Simulation summary

At the HSE06+D3(BJ) level, TaZr2S5Se (space group #156) shows an energy of formation of -1.44 eV/atom.
According to r²SCAN+rVV10, Ge4SeS3 (space group P-1) has an energy of formation of -0.26 eV/atom.
According to rVV10, Tl4H4Te3Se (space group #1) (remark: doubtful: it relaxed to a cell whose proportions differ from the given one's by over 8%) has an energy of formation of 0.00 eV/atom.
At the DFT (r2SCAN) level, Hf4InC2Se (space group #187) shows an energy of formation of -1.06 eV/atom.
According to DFT (r2SCAN), Zr3O2 (space group #38) has an energy of formation of -2.33 eV/atom.
According to DFT-PBEsol, Mg3Pd4Ga2 (space group #164) has an energy of formation of -0.65 eV/atom.
According to SevenNet-0 (machine-learned potential), ordered TiIn0.8Ga0.2 (space group #123) has an energy of formation of -0.26 eV/atom.
At the hybrid DFT (HSE06) level, LaGaAl (space group #38) (remark: doubtful: it includes the strain energy of another functional's geometry) shows an energy of formation of -0.71 eV/atom.
At the r²SCAN+rVV10 level, Sr2Pt2Bi3 (space group #12) shows an energy of formation of -0.64 eV/atom.
At the DFT (LDA) level, Ni4In (space group #74) (remark: doubtful: it includes the strain energy of another functional's geometry) shows an energy of formation of 0.03 eV/atom.
According to DFT (r2SCAN), Zn3Re4Si5O6N10 (space group R3m) (no spin) has an energy of formation of -1.13 eV/atom.
At the rev-vdW-DF2 level, CO2 (space group #167) shows an energy of formation of -1.37 eV/atom.